Formula & Symmetry & Case & Method & Remark & γ$_{surf}$ [J m⁻²] \\
\hline
Au1 Be8 Cd15 O24(10$\bar{1}$) surface & P1, #1 & - & r2SCAN & may be polar & 0.98 \\
Cd3 Mg1 S1 Se3(010) surface & Cm, #8 & 10.6 Å thick film & PET-MAD-S 1.6 (machine-learned potential) & - & 0.38 \\
Cu3 Li2 Zn1(10$\bar{1}$1) surface & R$\bar{3}$m, #166 & - & r2SCAN & - & 1.14 \\
RbCrV2O7 & P2/c & (11-2) surface, ending in half a plane of O over half a plane of O and O & r²SCAN+U & - & 0.80 \\
Bi4 Pt1 Te3(0001) surface & R3m, #160 & - & r²SCAN+rVV10 & - & 0.27 \\
Fe6 Ge1 Rh1(001) surface & P4/mmm, #123 & - & r2SCAN & - & 1.91 \\
Ba2MoO4 & I4/mmm & (001) surface, 20.2 Å film & HSE06 & doubtful: it includes the strain energy of another functional's geometry & 0.44 \\
Hf1 N4 Ti2 Zr1(11$\bar{2}$0) surface & R$\bar{3}$m, #166 & 7.8 Å thick film & PET-OMat-S (machine-learned potential) & - & 2.40 \\
K2 Se4 W1(111) surface & Pnma, #62 & - & r²SCAN+rVV10 & - & 0.24 \\
Co2 Hf1(20$\bar{2}$3) surface & P6$_3$/mmc, #194 & - & r2SCAN & - & 2.50 \\
Cd1 La2 Pd3(111) surface & Pnma, #62 & - & r2SCAN & - & 1.05 \\
ordered Mg$_{0.25}$Zn$_{0.75}$O(105) surface & I4/mmm, #139 & - & r2SCAN & - & 1.22 \\
Ga5 Mn2 Sc1(116) surface & I4/mmm, #139 & - & r2SCAN & - & 1.19 \\
Nd(HCO2)3 & R3m & (11-20) surface, ending in O over H, C and O & r2SCAN & - & 0.26 \\
Al1 Rh1 Y4 Zn2(01$\bar{1}$2) surface & R$\bar{3}$m, #166 & top layer Zn, then Y & r2SCAN & - & 1.20 \\
Ru1 Si1 Zr1(10$\bar{1}$0) surface & P$\bar{6}$2m, #189 & top layer Zr, then Si & r2SCAN & - & 2.64 \\
Ca1 Fe1 O1 Se1(010) surface & Cmc2$_1$, #36 & top layer Ca, then Se & r2SCAN & - & 0.71 \\
Rb4KI5 & I4/mmm & (110) surface, 14.5 Å film & vdW-DF-cx & doubtful: it includes the strain energy of another functional's geometry & 0.15 \\
Co14Pt & P42/mnm & (001) surface & r2SCAN & - & 2.09 \\
B1 Os3 Pa1(10$\bar{1}$0) surface & P$\bar{6}$m2, #187 & - & r2SCAN & - & 2.15 \\
Hf3 N4 Sc2(31$\bar{2}$) surface & C2/m, #12 & - & r2SCAN & - & 1.54 \\
Fe1 Ga2 Mo1 Ru3 Sc1(010) surface & Cmme, #67 & - & PBEsol & - & 2.20 \\
Al2 Hf1 Si1(110) surface & I4/mmm, #139 & - & r2SCAN & - & 1.48 \\
Cd1 Cu20 Mg4 Zn15(10$\bar{1}$4) surface & R$\bar{3}$m, #166 & - & r2SCAN & - & 1.37 \\
NiCu4Al5 & C2/m & (001) surface, no spin & r2SCAN & - & 1.64 \\
Ba2 Cl2 P1 Tl1(11$\bar{2}$0) surface & P$\bar{6}$m2, #187 & 8.9 Å thick film & PET-OMAD-S (machine-learned potential) & - & 0.33 \\
Y2CdGe2 & P4/mbm & (100) surface, ending in half a plane of Cd over Ge & r2SCAN & - & 1.14 \\
Mg3VNiCu & F-43m & (100) surface & r2SCAN & - & 1.38 \\
Sc7Si2Te2 & Imm2 & (051) surface & r2SCAN & - & 0.97 \\
MAX-phase V$_2$GaC(11$\bar{2}$0) surface & - & 7.3 Å thick film & PBEsol & - & 3.00 \\
N1 Ti1 V2(101) surface & C222$_1$, #20 & - & r2SCAN & - & 2.62 \\
Bi2 Nb3 S6(10$\bar{1}$0) surface & P6$_3$/mcm, #193 & top layer half a layer of NbS$_2$, then BiNbS$_2$ & r2SCAN & - & 1.09 \\